With PBEsol, we obtain for NbWAl [I4mm, tetragonal] a cell volume (Z = 2) of 97.47 Å³. Calculations on SrAl2Si2 [P-3m1] with r2SCAN yield a cell volume (Z = 1) of 113.2 Å³ and a volume per atom of 22.64 Å³. Calculations on LiGaGe₂Si₅As₂ [P2₁/m, monoclinic] with r2SCAN+rVV10 yield a cell volume (Z = 2) of 454.7 Å³. Calculations on Cs2CdS2 [Ibam] with PBEsol yield a cell volume of 675.4 Å³ and a number of formula units Z of 4.